Calculated properties

the hexagonal ZnO (10-10)/monoclinic As2Te3 (100) interface was studied in r2SCAN+rVV10, where its work of separation equals 0.40 J/m², its shortest distance across equals 2.65 Å and its interface dipole equals 0.77 eV.
Within r2SCAN+rVV10, the hexagonal Ti (0001)/cubic NdB6 (111) interface is found to have a work of separation of 4.23 J/m², a shortest distance across of 2.39 Å and a contact potential of 0.59 eV.
P-4m2 InGaAs2(112) [zincblende (110)] on I-42d AgInS2(110), fit 2 was studied in r2SCAN+rVV10, where its work of separation equals 1.27 J/m², its shortest distance across equals 2.32 Å and its interface dipole equals -0.38 eV.
Within r2SCAN+rVV10, the hexagonal ZrB2 (10-11)/orthorhombic ScGe (111) interface is found to have a work of separation of 2.76 J/m², a shortest distance across of 2.26 Å and a contact potential of -0.15 eV.
Within r2SCAN+rVV10, Mg(0001) on Hf-ended HfB2(0001) (aluminium diboride structure) is found to have a work of separation of 2.56 J/m², a work of adhesion (at most twice the metal's surface energy) of 1.33 J/m², a contact angle of 0 degrees and a spacing of 2.70 Å.
the trigonal MgAl2C2 (0001)/tetragonal SnF4 (001) interface was studied in r2SCAN+rVV10, where its work of separation equals 1.26 J/m², its shortest distance across equals 1.69 Å and its interface dipole equals -4.02 eV.
Im-3m Cr(110) on Pm-3m YZn(110) was studied in r2SCAN+rVV10, where its work of separation equals 3.37 J/m², its shortest distance across equals 2.58 Å and its contact potential equals 1.12 eV.
Within r2SCAN+rVV10, the marcasite-type NiSb2 (010)/anti-ThCr2Si2-type La2BiO2 (101) interface is found to have a work of separation of 0.949 J/m², a shortest distance across of 2.11 Å and a contact potential of 2.77 eV.